DFT results

Task: estimate the r²SCAN+rVV10 result for NaYPo2 (space group P-3m1).
Answer: net spin moment 0.00 Bohr magnetons per atom

Q: What does PET-OMAD, quasi-harmonic to first order (on a structure that the potential relaxed and DFT didn't) give for indium vanadate-III?
A: The average linear thermal expansion coefficient at 300 K (machine-learning potential) is 5.0 10⁻⁶/K, the MLIP-predicted mean CLTE, 300 K to 1000 K is 6.3 10⁻⁶/K, the average Grüneisen parameter at 300 K from a machine-learning potential is 0.50, the linear thermal expansion coefficient along the a axis at 300 K from a machine-learning potential is 1.3 10⁻⁶/K, the coefficient of thermal expansion in the b direction at 300 K calculated with a machine learning interatomic potential is 5.3 10⁻⁶/K and the coefficient of linear thermal expansion parallel to c at 300 K (machine learning force field) is 8.3 10⁻⁶/K.

Task: estimate the r²SCAN, for the best-conducting or the mean polarisation result for Pt4 Sb3 Sn6 Te3 (space group R3, no. 146) (wavelength: 633, thickness: 10).
Answer: lowest plasmon excitation energy (polarization-averaged or polarized along the best-conducting direction) 15.43 eV

Q: What does hybrid DFT (HSE06) give for LiClO4 (lithium perchlorate) (space group I4_1/amd, no. 141)?
A: The calculated energy gap is 7.69 eV.